According to OFR2, WPt2Ni2 (C2/m) (remark: doubtful: it includes the strain energy of another functional's geometry) has a formation energy of -0.23 eV per atom.

At the PET-OMAD-S (machine-learned potential) level, orthorhombic Pd$_6$AlSb (Amm2, #38) shows a formation energy of -0.55 eV per atom.

At the MACE-MPA-0 (machine-learned potential) level, RbK2PtO4 (I-4m2) shows a formation energy of -1.21 eV per atom.

According to optB88-vdW, tetragonal BaPdGa$_6$ (P4/mmm, #123) (remark: doubtful: it includes the strain energy of another functional's geometry) has a formation energy of -0.47 eV per atom.

According to rVV10, monoclinic Mo2SSeTe2 (Cm) has a formation energy of -0.47 eV per atom.

According to SCAN, tetragonal SrRuFeP$_2$ (I$\bar{4}$m2, #119) has a formation energy of -0.85 eV per atom.

At the DFT (r2SCAN) level, tetragonal UMnC$_2$ (P4/nmm, #129) shows a formation energy of -0.20 eV per atom.

At the DFT (r2SCAN) level, rhombohedral BaCa$_2$(AsO$_4$)$_2$ (R$\bar{3}$, #148) shows a formation energy of -2.49 eV per atom.

According to DFT (LDA), tetragonal carbon dioxide (CO$_2$) (P4$_2$/mnm, #136) (initial structure: P41212) has a formation energy of -1.37 eV per atom.

According to DFT (r2SCAN), cubic CoAlCr$_4$S$_8$ (F$\bar{4}$3m, #216) has a formation energy of -1.04 eV per atom.

According to DFT (r2SCAN), monoclinic K$_2$SnSeTe (P2$_1$/m, #11) has a formation energy of -0.98 eV per atom.

At the RPA@r2SCAN level, CuSiAsS (R3m) shows a formation energy of -0.40 eV per atom.